First-principles data

* LaNiRuP2 (space group I-4m2): r2SCAN + spin-orbit coupling E_MAE -0.077 meV per magnetic atom, net spin magnetization 0.08 T